Computed values

| Crystal | Space group | Method | Result |
|---|---|---|---|
| NbV2In3 | C2/m | HISS | volume of the conventional unit cell (Z = 2) 215.3 Å³ |
| Zn5S4Se | #8 | DFT-r2SCAN | volume of the conventional unit cell 402.8 Å³; number of formula units Z 2 |
| ScInZr2N4 | #65 | DFT-r2SCAN | volume of the conventional unit cell 193.0 Å³; number of formula units Z 2; volume per atom 12.06 Å³ |
| Zr4CoAg | #123 | DFT-PBEsol | volume of the conventional unit cell 114.5 Å³; number of atoms in the cell 6 |
| ThW2Si2C | #123 | DFT-r2SCAN | volume of the conventional unit cell 96.06 Å³; number of formula units Z 1; volume per atom 16.01 Å³ |
| AgZnGe | #216 | DFT-HSE06 | volume of the conventional unit cell (Z = 4) 230.4 Å³ |
| Li2HgO2 | #139 | r2SCAN+rVV10 | volume of the conventional unit cell (Z = 2) 113.4 Å³; volume per atom 11.34 Å³ |
| MoN | P63mc | DFT-PBEsol | volume of the conventional unit cell 46.22 Å³; number of atoms in the cell 4 |
| CrMo3Ru2 | #166 | MACE-MPA-0 (machine-learned potential) | volume of the conventional unit cell (hexagonal axes, 18 atoms) 260.6 Å³ |
| TiFe4S4 | I4/m | DFT-PBEsol | volume of the conventional unit cell 233.1 Å³; number of formula units Z 2 |
| BiSbSeTe2 | Pm | PET-MAD-S 1.6+D3(BJ) (machine-learned potential) | volume of the conventional unit cell (Z = 2) 320.9 Å³; volume per atom 32.09 Å³ |
| Pd2AuCu3 | #123 | HISS | volume of the conventional unit cell (Z = 1) 83.13 Å³ |
| SrCdAl4 | #65 | DFT-r2SCAN | volume of the conventional unit cell 270.8 Å³; number of formula units Z 2 |
| TaVSi4 | P2 | DFT-r2SCAN | volume of the conventional unit cell (18 atoms) 243.6 Å³ |
| V6GaPt | #200 | DFT-r2SCAN | volume of the conventional unit cell 108.7 Å³; number of formula units Z 1 |
| lithium fluoride (LiF) | - | PET-MAD-S 1.6+D3(BJ) (machine-learned potential) | volume of the conventional unit cell 62.69 Å³; number of atoms in the cell 8; volume per atom 7.836 Å³ |